Simulation summary

Q: What does DFT-PBEsol give for Li4MgWN4 in Pmmn, No. 59 (temperature: 300)?
A: The PBEsol phonon thermal conductivity in the c direction at 300 K from the Boltzmann transport equation is 7.34 W m-1 K-1.